Computed values

Formula & Symmetry & Functional & Remark & Result \\
\hline
N2 O21 Y16 & P1, #1 & HSE06 & - & total spin moment per formula unit 0.00 μB \\
Co3 Cs8 Fe1 N14 Re1 W3 & P1, #1 & r2SCAN & - & total spin moment 0.00 μB/formula unit \\
Li$_2$In$_4$S$_5$ (lithium indium sulfide) & P$\bar{3}$m1, #164 & r²SCAN+rVV10 & - & magnetic moment 0.00 μB/formula unit \\
VCrB$_4$ (vanadium chromium boride) & P6/mmm, #191 & r2SCAN & - & magnetic moment 0.00 μB per formula unit \\
delafossite LaCuO2 & R-3m & HSE06+D3 & - & net moment per formula unit 0.00 μB \\
Ba$_2$Mn$_4$PbGe$_3$ (barium manganese lead germanide) & Amm2, #38 & LDA & another spin order may be lower & total magnetic moment per formula unit 7.73 μB \\
Co3 F6 O6 Sb4 & R3, #146 & r²SCAN+U & - & total magnetization 0.00 μB per formula unit \\
GdSn$_3$ intermetallic & P4/mmm, #123 & PBEsol & - & total magnetization 0.00 μB per formula unit \\
TlTmO$_2$ (thallium thulium oxide) & R$\bar{3}$m, #166 & r2SCAN & 4f moments left out & total spin moment 0.00 μB/formula unit \\
Ti2SnO5 & Pbam & r2SCAN & - & total magnetization per formula unit 0.00 Bohr magnetons \\
Sr2MnReO6 & Fm-3m & PBEsol & doubtful & total magnetic moment 1.49 μB per formula unit \\
Zr$_3$TiO$_8$ (zirconium titanium oxide) & Fmm2, #42 & r2SCAN & - & magnetic moment 0.00 μB/formula unit \\